Computed values

A defect pair of a Ca vacancy and interstitial F in fluorite CaF2 was studied in DFT (r2SCAN), where its association energy ((V_Ca-F_i)⁻ from V_Ca⁻ + F_i⁰, energy cost of separating the pair) equals 0.83 eV and its association energy ((V_Ca-F_i)²⁻ from V_Ca²⁻ + F_i⁰, energy cost of separating the pair) equals 0.42 eV.
Within hybrid DFT (HSE06), a defect pair of substitutional F on the O site and an O vacancy in alpha-Al2O3 (R-3c, rhombohedral) is found to have an association energy (Fermi energy at the valence band edge, energy cost of separating the pair) of -0.62 eV, an association energy (Fermi energy at mid-gap, energy cost of separating the pair) of 0.05 eV and an association energy (neutral defects, energy cost of separating the pair) of 1.40 eV.
A defect pair of substitutional Be on the Ga site and substitutional Zn on the Ga site in GaN was studied in hybrid DFT (HSE06) (remark: the host may rearrange around Be_Ga–Zn_Ga(+1)), where its association energy (Fermi energy at the valence band edge, energy cost of separating the pair) equals 0.86 eV.
A defect pair of a Si vacancy and a H interstitial in zircon-type ZrSiO4 was studied in PBE0 (remark: the host may rearrange around v_Si–H_i(+1); v_Si(0) can rearrange into a lower defect; the host may rearrange around v_Si(0); v_Si can rearrange into a lower defect), where its association energy ((V_Si-H_i)⁺ from V_Si⁰ + H_i⁺, energy cost of separating the pair) equals 2.19 eV.